First-principles data

According to r²SCAN, cubic KBaP [F$\bar{4}$3m, cubic] has a cell volume V (12 atoms) of 445.8 Å³ and a volume per atom of 37.15 Å³.
According to PBE, AgNO3 [R-3c] has a unit cell volume (hexagonal axes) of 421.1 Å³ and a number of atoms in the cell of 30.
According to BLYP, trigonal Sc$_{6}$Sn$_{2}$O [P$\bar{3}$m1, trigonal] has a unit cell volume of 186.6 Å³, a number of formula units Z of 1 and a volume per atom of 20.74 Å³.
According to PET-MAD-S 1.6 (machine-learned potential), HfZrN2 [P-6m2] has a cell volume V of 141.4 Å³ and a number of formula units Z of 3.
According to PBE, trigonal IrCo$_{2}$ [P3m1, trigonal] has a cell volume of 74.39 Å³ and a number of formula units Z of 2.
According to r²SCAN, ZnCdSSe [Pmc21] has a cell volume of 191.6 Å³ and a number of formula units Z of 2.
According to PET-MAD-S 1.6 (machine-learned potential), trigonal KLiZrF$_{6}$ [P312, trigonal] has a cell volume V (9 atoms) of 143.3 Å³.
According to r²SCAN, orthorhombic Ti$_{3}$Zn$_{2}$Ga [Cmmm, orthorhombic] has a cell volume V (Z = 2) of 185.5 Å³ and a volume per atom of 15.46 Å³.
At the SevenNet-0 (machine-learned potential) level, Fe7Pt2Co5 [P4/mmm] shows a unit cell volume (14 atoms) of 168.0 Å³.
According to r²SCAN, tetragonal WPt$_{5}$Cu$_{4}$ [P4/mmm, tetragonal] has a volume of the unit cell of 138.3 Å³ and a number of formula units Z of 1.
At the MACE-MPA-0 (machine-learned potential) level, orthorhombic NaBiSn$_{2}$O$_{6}$ [Imm2, orthorhombic] shows a unit-cell volume (20 atoms) of 264.2 Å³.
At the rev-vdW-DF2 level, WMo3Se8 [P-6m2] shows a cell volume of 246.3 Å³ and a number of formula units Z of 1.
According to r²SCAN, rhombohedral Ca$_{3}$GeN$_{3}$ [R$\bar{3}$, rhombohedral] has a unit cell volume (hexagonal axes, 42 atoms) of 677.5 Å³.
According to r²SCAN, IrSe2 [C2/m] has a conventional cell volume (18 atoms) of 351.2 Å³.
According to AM05, tetragonal HfGeTe [P4/nmm, tetragonal] has a cell volume (6 atoms) of 125.6 Å³ and a volume per atom of 20.93 Å³.
At the PBE level, tetragonal lithium indium telluride [P$\bar{4}$m2, tetragonal] shows a unit cell volume (Z = 1) of 135.2 Å³.